ScFe₅Ga₇ intermetallic (Imm2), Hᵢ[0] defect, calculated in a cell of 26 atoms by r2SCAN -> electronic DOS in a window of about ±0.4 eV centered on the Fermi energy 0.411 states/eV per atom, spin polarization ratio near the Fermi energy -19.99 %, net magnetic moment of the simulation cell (spin only) 22.59 Bohr magnetons, largest atomic spin magnetic moment 2.703 Bohr magnetons